DFT results

Pb4MgS5 (R-3m) by r²SCAN -> unit cell volume (hexagonal axes, 30 atoms) 744.6 Å³, volume per atom 24.82 Å³